DFT results

formula	symmetry	method	total magnetic moment per formula unit [μB]
Sc2InSe	P63/mmc	r²SCAN	0.00
InIrF6 (indium iridium fluoride)	Fm-3m, #225	r²SCAN	0.00